DFT results

With GGA-PBE, we obtain for Cu1 La2 O2 Pd1 [R3m] a unit cell volume (hexagonal axes, 18 atoms) of 344.9 Å³ and a volume per atom of 19.16 Å³.
With HISS, we obtain for BaAu3In3 [Pmmn] a unit cell volume of 338.2 Å³, a number of formula units Z of 2 and a volume per atom of 24.16 Å³.
With r²SCAN, we obtain for As1 P1 Se3 Y4 [P-6m2] a unit cell volume of 247.9 Å³ and a number of formula units Z of 1.
With r²SCAN, we obtain for Ba2 Co1 Sn1 [R3m] a unit cell volume (hexagonal axes, 12 atoms) of 505.4 Å³.